Simulation summary

We ran r2SCAN meta-GGA on RbCa(CO3)F (space group P-62m) (remark: signs depend on the cell's orientation) and found that its electronic contribution to the electro-optic coefficient r11 is -0.79 pm/V.
When Lu2Ge2O7 (space group P4_12_12) is calculated with r2SCAN meta-GGA (remark: signs depend on the cell's orientation), the electronic contribution to the electro-optic coefficient r41 is 0.00 pm/V.
When PtP2S6 (space group C2) is calculated with r2SCAN and r2SCAN+rVV10 (remark: signs depend on the cell's orientation), the electronic contribution to the electro-optic coefficient r61 is -2.86 pm/V, the electronic contribution to the electro-optic coefficient r12 is -2.89 pm/V, the electronic contribution to the electro-optic coefficient r22 is 2.54 pm/V, the electronic contribution to the electro-optic coefficient r32 is -0.71 pm/V, the electronic contribution to the electro-optic coefficient r43 is -0.37 pm/V and the electronic contribution to the electro-optic coefficient r41 is -0.10 pm/V.
We ran r2SCAN meta-GGA on 51R-SiC (space group R3m) (remark: signs depend on the cell's orientation) and found that its electronic contribution to the electro-optic coefficient r51 is 0.52 pm/V, its electronic contribution to the electro-optic coefficient r13 is 0.54 pm/V, its electronic contribution to the electro-optic coefficient r33 is -0.80 pm/V and its electronic contribution to the electro-optic coefficient r22 is -0.04 pm/V.
We ran r2SCAN meta-GGA on KSr(CO3)F (space group P-6m2) (remark: signs depend on the cell's orientation) and found that its electronic contribution to the electro-optic coefficient r22 is -1.40 pm/V.
When RbSb(SO4)F2 (space group Pna21) is calculated with r2SCAN meta-GGA (remark: signs depend on the cell's orientation), the electronic contribution to the electro-optic coefficient r42 is 0.33 pm/V, the electronic contribution to the electro-optic coefficient r33 is 0.25 pm/V, the electronic contribution to the electro-optic coefficient r23 is 0.29 pm/V, the electronic contribution to the electro-optic coefficient r51 is -0.07 pm/V and the electronic contribution to the electro-optic coefficient r13 is -0.07 pm/V.
We ran r2SCAN and r2SCAN+rVV10 on MgCd3Se4 (space group P-43m) (remark: signs depend on the cell's orientation) and found that its electronic contribution to the electro-optic coefficient r41 is -2.37 pm/V.
When Bi2MgHfO6 (space group R3) is calculated with r2SCAN meta-GGA (remark: signs depend on the cell's orientation), the electronic contribution to the electro-optic coefficient r33 is 0.59 pm/V, the electronic contribution to the electro-optic coefficient r13 is 1.13 pm/V, the electronic contribution to the electro-optic coefficient r51 is 1.19 pm/V, the electronic contribution to the electro-optic coefficient r22 is 0.57 pm/V, the electronic contribution to the electro-optic coefficient r11 is 0.20 pm/V and the electronic contribution to the electro-optic coefficient r41 is 0.00 pm/V.
When chalcopyrite MgSiN2 (space group I-42d) is calculated with r2SCAN meta-GGA (remark: signs depend on the cell's orientation), the electronic contribution to the electro-optic coefficient r63 is -0.13 pm/V and the electronic contribution to the electro-optic coefficient r41 is -0.12 pm/V.
When SrGeN2 (space group I-42d) is calculated with r2SCAN meta-GGA (remark: signs depend on the cell's orientation), the electronic contribution to the electro-optic coefficient r63 is -1.50 pm/V and the electronic contribution to the electro-optic coefficient r41 is -1.65 pm/V.
We ran r2SCAN meta-GGA on PtSnS (space group Pca2_1) (remark: signs depend on the cell's orientation) and found that its electronic contribution to the electro-optic coefficient r33 is -1.44 pm/V, its electronic contribution to the electro-optic coefficient r51 is 0.29 pm/V, its electronic contribution to the electro-optic coefficient r42 is 0.39 pm/V, its electronic contribution to the electro-optic coefficient r23 is 0.41 pm/V and its electronic contribution to the electro-optic coefficient r13 is 0.30 pm/V.
We ran r2SCAN meta-GGA on Zn2Al2S5 (space group P2_1) (remark: signs depend on the cell's orientation) and found that its electronic contribution to the electro-optic coefficient r22 is 1.29 pm/V, its electronic contribution to the electro-optic coefficient r32 is -0.70 pm/V, its electronic contribution to the electro-optic coefficient r12 is -0.65 pm/V, its electronic contribution to the electro-optic coefficient r43 is -0.69 pm/V, its electronic contribution to the electro-optic coefficient r61 is -0.64 pm/V and its electronic contribution to the electro-optic coefficient r41 is -0.02 pm/V.
When Cu3VTeS3 (space group R3m) is calculated with r2SCAN meta-GGA (remark: signs depend on the cell's orientation), the electronic contribution to the electro-optic coefficient r13 is 1.29 pm/V, the electronic contribution to the electro-optic coefficient r33 is 0.76 pm/V, the electronic contribution to the electro-optic coefficient r51 is 1.24 pm/V and the electronic contribution to the electro-optic coefficient r22 is 0.25 pm/V.
When AgB4O6F (space group C2) is calculated with r2SCAN meta-GGA (remark: signs depend on the cell's orientation), the electronic contribution to the electro-optic coefficient r22 is 0.69 pm/V, the electronic contribution to the electro-optic coefficient r61 is -0.73 pm/V, the electronic contribution to the electro-optic coefficient r12 is -0.74 pm/V, the electronic contribution to the electro-optic coefficient r43 is 0.05 pm/V, the electronic contribution to the electro-optic coefficient r63 is 0.10 pm/V and the electronic contribution to the electro-optic coefficient r52 is 0.13 pm/V.
When Na3ReO5 (space group P3121) is calculated with r2SCAN meta-GGA (remark: signs depend on the cell's orientation), the electronic contribution to the electro-optic coefficient r41 is 0.00 pm/V and the electronic contribution to the electro-optic coefficient r11 is -0.21 pm/V.
When InAl4Sb5 (space group Imm2) is calculated with r2SCAN and r2SCAN+rVV10 (remark: signs depend on the cell's orientation), the electronic contribution to the electro-optic coefficient r42 is -3.06 pm/V, the electronic contribution to the electro-optic coefficient r23 is -3.05 pm/V, the electronic contribution to the electro-optic coefficient r51 is 2.89 pm/V, the electronic contribution to the electro-optic coefficient r13 is 2.90 pm/V and the electronic contribution to the electro-optic coefficient r33 is -0.07 pm/V.